Calculated properties

Formula  Symmetry  Method  Result
TlScW₂O₈  C2/c  r2SCAN  field gradient Vzz (Tl) 1.54 ×10²¹ V/m²; field gradient's asymmetry (Tl) 0.39; field gradient Vzz (Sc) 3.52 ×10²¹ V/m²; field gradient's asymmetry (Sc) 0.51; quadrupole coupling size (Sc) 18.7 MHz; highest NQR line (Sc) 3.90 MHz
Tb5Sb3  P63/mcm  r2SCAN+rVV10  field gradient Vzz (Sb) 6.69 ×10²¹ V/m²; field gradient's asymmetry (Sb) 0.28; quadrupole coupling size (Sb) 87.9 MHz; highest NQR line (Sb) 26.0 MHz
Sc₅Ge₃  P6₃/mcm  r2SCAN  field gradient Vzz (Ge) 8.13 ×10²¹ V/m²; field gradient's asymmetry (Ge) 0.05; quadrupole coupling size (Ge) 38.5 MHz; highest NQR line (Ge) 6.42 MHz
LaAg₂Ga₂  I4/mmm  r2SCAN  field gradient Vzz (La) 5.70 ×10²¹ V/m²; field gradient's asymmetry (La) 0.00; quadrupole coupling size (La) 28.4 MHz; highest NQR line (La) 6.08 MHz; field gradient Vzz (Ag) 0.55 ×10²¹ V/m²; field gradient's asymmetry (Ag) 0.00
TaTeS  P2₁/m  r2SCAN+rVV10  field gradient Vzz (Ta) -6.57 ×10²¹ V/m²; field gradient's asymmetry (Ta) 0.27; quadrupole coupling size (Ta) 503 MHz; highest NQR line (Ta) 107 MHz; field gradient Vzz (Te) 28.7 ×10²¹ V/m²; field gradient's asymmetry (Te) 0.44
Hf₂FeNiBi₂  I4̄2d  r2SCAN  field gradient Vzz (Hf) -7.46 ×10²¹ V/m²; field gradient's asymmetry (Hf) 0.92; quadrupole coupling size (Hf) 608 MHz; highest NQR line (Hf) 118 MHz; field gradient Vzz (Fe) 0.29 ×10²¹ V/m²; field gradient's asymmetry (Fe) 0.00
Na₃Cd₄F₁₂  Im3̄  r2SCAN  field gradient Vzz (F) 10.8 ×10²¹ V/m²; field gradient's asymmetry (F) 0.20
YZrGa₄  Immm  r2SCAN  field gradient Vzz (Ga) 0.76 ×10²¹ V/m²; field gradient's asymmetry (Ga) 0.57; quadrupole coupling size (Ga) 3.16 MHz; highest NQR line (Ga) 1.66 MHz
Li2IrCuH6  P-3m1  r2SCAN  field gradient Vzz (Li) 0.159 ×10²¹ V/m²; field gradient's asymmetry (Li) 0.00; quadrupole coupling size (Li) 0.154 MHz; highest NQR line (Li) 0.077 MHz; field gradient Vzz (Cu) -10.5 ×10²¹ V/m²; field gradient's asymmetry (Cu) 0.00
BaZnSbF₇  P2₁/c  r2SCAN  field gradient Vzz (Ba) -12.2 ×10²¹ V/m²; field gradient's asymmetry (Ba) 0.32; quadrupole coupling size (Ba) 69.6 MHz; highest NQR line (Ba) 35.4 MHz; field gradient Vzz (Zn) -6.59 ×10²¹ V/m²; field gradient's asymmetry (Zn) 0.27